Simulation summary

MnFe8Pd2Ni (Pmm2) by DFT-PBEsol (remark: doubtful) => longest Pd–neighbour distance in the first coordination sphere 2.616 Å